{"compound": "Ti5MnGa2", "space_group": "I4/mmm", "method": "DFT (r2SCAN)", "average volume of titanium atoms by Bader partitioning [Å³]": 12.5, "average volume of manganese atoms by Bader partitioning [Å³]": 20.8, "average volume of gallium atoms by Bader partitioning [Å³]": 20.4}
{"compound": "orthorhombic Cu2GeSe3", "system": "Sn_Ge center, substituted fraction x = 1/5", "method": "HISS", "remark": "doubtful: the average over energy may be far from the value at the Fermi level itself, and can even change the other way", "DOS within ~0.4 eV of EF [states/eV per atom]": 0.022}
{"compound": "IBr", "space_group": "Cmcm", "method": "r2SCAN+rVV10", "electron effective mass [mₑ]": 1.30}
{"compound": "Fe2Ni7", "space_group": "P-31m", "method": "DFT (r2SCAN)", "bulk modulus B [GPa]": 207}
{"compound": "PtCoO2 (0001) (R-3m)/SrCaSn (001) (Pnma) interface", "method": "r2SCAN+rVV10", "shortest nearest-neighbor distance across the interface [Å]": 2.16, "interface dipole [eV]": 5.39}
{"compound": "C12H14N2O2Se4", "space_group": "P2_1/c", "system": "lattice fixed to that of C12H14N2O2S4", "method": "r2SCAN+D3(BJ)", "calculated minimum direct band gap [eV]": 1.054}
{"compound": "CaMgPt", "space_group": "Pnma", "method": "DFT (r2SCAN)", "plasma energy [eV]": 4.29, "Fermi-surface rms average of vF [×10⁵ m/s]": 6.77, "electrical resistivity times electron MFP [×10⁻¹⁶ Ω m²]": 19.2, "minimum unscreened plasma frequency [eV]": 4.11, "ωp,max [eV]": 4.48, "resistivity–mean free path product along the best axis [×10⁻¹⁶ Ω m²]": 17.0}
{"compound": "BiScO3", "space_group": "R3c", "method": "DFT (r2SCAN)", "remark": "signs depend on the cell's orientation", "linear EO (Pockels) coefficient r33 [pm/V]": 12.3, "linear EO (Pockels) coefficient r13 [pm/V]": 9.57, "linear EO (Pockels) coefficient r51 [pm/V]": 8.92, "linear EO (Pockels) coefficient r22 [pm/V]": 2.50}
{"compound": "NiTa3S6 (10-11)", "space_group": "P6_322", "system": "Ta termination above S, S, Ta, S and Ni", "method": "DFT (r2SCAN)", "E_vac − EF [eV]": 4.32}
{"compound": "AgAlTe2 (103) (I-42d)/WSe2 (0001) (P6_3/mmc) junction", "method": "r2SCAN+rVV10 with HSE06 band edges", "valence band offset ΔEv (positive if lower in WSe2) [eV]": -0.234, "conduction band offset ΔEc (positive if lower in WSe2) [eV]": 0.313}
{"compound": "LaYIn2S6", "space_group": "Pmn2_1", "method": "mBEEF", "remark": "doubtful: the cell and its end members may not have kept one structure", "ΔE_mix vs. Pnma YInS3 and Pnma LaInS3 [meV per atom]": 1.100}
{"compound": "PtHg4", "space_group": "Im-3m", "system": "(211) surface, ending in 2 Hg over PtHg2 and, on the other side, ending in PtHg2 over 2 Hg", "method": "DFT (r2SCAN)", "average surface energy [J m⁻²]": 0.75, "average tensile surface stress (τ11 + τ22)/2 [N/m]": 0.5}
{"compound": "SrNi3Ti4O12", "space_group": "Im-3", "method": "r2SCAN+U", "Weiss temperature [K]": 6.2}
{"compound": "MgPdPt2O6", "space_group": "Cmmm", "system": "Va_Pd center, μi fixed by the host's decomposition phases", "method": "r2SCAN with HSE06 band edges", "formation energy with the Fermi level at midgap [eV]": 2.28}
{"compound": "TaWN", "space_group": "P4/nmm", "method": "DFT (r2SCAN)", "second-order elastic constant C11 [GPa]": 620, "second-order elastic constant C12 [GPa]": 224, "second-order elastic constant C13 [GPa]": 204, "second-order elastic constant C33 [GPa]": 560, "second-order elastic constant C44 [GPa]": 162, "second-order elastic constant C66 [GPa]": 263}
{"compound": "RbTl(SeO4)2", "space_group": "R-3", "method": "hybrid DFT (HSE06)", "calculated energy band gap [eV]": 3.81}
{"compound": "Zr6CoPd", "space_group": "I4/mmm", "method": "r2SCAN + SOC", "spin magnetization [T]": 0.06}
{"compound": "InHS", "space_group": "P-1", "system": "Sb_S center, substituted fraction x = 1/8", "method": "TM", "remark": "doubtful: it includes the strain energy of another functional's geometry", "substitution energy E_sub [eV]": 2.58}
{"compound": "V4O5F7", "space_group": "P1", "method": "r2SCAN+U", "magnetization [T]": 0.058}
{"compound": "Nb5W3", "space_group": "R3m", "method": "DFT (r2SCAN)", "net magnetic moment μ [μ_B/atom]": 0.00}
{"compound": "K2SiAs2", "space_group": "Ibam", "system": "600 K", "method": "r2SCAN+rVV10", "κL along a in a single 100 nm grain [W/mK]": 0.55, "κL along b in a single 100 nm grain [W/mK]": 0.46, "lattice thermal conductivity κL of an individual 100 nm crystallite along the c axis [W/mK]": 1.3}
{"compound": "Sc6Au5Sn", "space_group": "Immm", "method": "DFT (r2SCAN)", "orbital-resolved DOS at EF for Sc 3d (eV⁻¹ per Sc atom)": 0.89, "orbital-resolved DOS at EF for Au 5d (eV⁻¹ per Au atom)": 0.095, "orbital-resolved DOS at EF for Sn 5s (eV⁻¹ per Sn atom)": 0.026, "orbital-resolved DOS at EF for Sn 5p (eV⁻¹ per Sn atom)": 0.25}
{"compound": "YLu", "space_group": "P-6m2", "system": "(3,3) superlattice", "method": "r2SCAN+SOC", "DOS within ~0.4 eV of EF [states/eV per atom]": 1.547}
{"compound": "interface of Ge with Si, pseudomorphic on Si0.96875Ge0.03125(001)", "method": "HSE06 + SOC", "conduction band offset ΔEc (positive if lower in Ge) [eV]": -0.414, "valence band offset ΔEv (positive if lower in Si) [eV]": 1.044, "calculated band gap of Ge [eV]": 0.473, "calculated band gap of Si [eV]": 1.102, "experimental value": "the interface of Si with Ge: conduction band offset 0.15 eV (in size, n-N isotype heterojunction, C-V intercept), valence band offset 0.74 eV (in size, Ge grown on Si, not strain-free)"}
{"compound": "Zr2NiOsBi2", "space_group": "I-42d", "method": "DFT (r2SCAN)", "4d orbital population per Zr atom (occupied states)": 3.1, "DOS-weighted average of E − E_VBM over occupied Zr 4d states [eV]": -2.02, "3d orbital population per Ni atom (occupied states)": 8.9, "DOS-weighted average of E − E_VBM over occupied Ni 3d states [eV]": -2.04, "5d orbital population per Os atom (occupied states)": 7.3, "DOS-weighted average of E − E_VBM over occupied Os 5d states [eV]": -1.98}
{"compound": "Sc3TiO6", "space_group": "R-3", "method": "DFT (r2SCAN)", "remark": "the magnetic order is undecided", "maximum local moment m_max [μB]": 0.67, "magnetization [T]": 0.10, "energy advantage of parallel spin alignment over the best alternative arrangement [meV per magnetic atom]": 0.0}
{"compound": "Nb2WB6", "space_group": "R-3m", "method": "SCAN+rVV10", "E_form [eV atom⁻¹]": -0.48}
{"compound": "MgIr2B2", "space_group": "Fddd", "method": "DFT (r2SCAN)", "calculated energy band gap [eV]": 0.00}
{"compound": "MgGaAlTe4", "space_group": "I-4", "method": "DFT (r2SCAN)", "net magnetic moment μ [μ_B/atom]": 0.00}
{"compound": "Cu3FeCmTi3O12", "space_group": "R-3", "method": "hybrid DFT (HSE06)", "calculated min. direct gap [eV]": 2.85, "calculated electronic band gap Eg with SOC included [eV]": 2.80}
{"compound": "CuAl8", "space_group": "I4/mmm", "method": "DFT (r2SCAN)", "remark": "metallic, and in good metals electrons carry most of the heat", "bulk/shear modulus ratio": 1.98, "longitudinal acoustic velocity [km/s]": 7.04, "shear wave velocity [km/s]": 3.87, "average sound velocity [km/s]": 4.31, "Debye temperature [K]": 516, "glass limit of κ_lat [W/mK]": 1.3}
{"compound": "a-Si0.67Mg0.18B0.08Al0.07O1.75", "method": "r2SCAN with HSE06's shift", "remark": "a learned potential made the glass", "calculated Tauc gap [eV]": 6.689, "index of refraction (n) for 633 nm light": 1.510}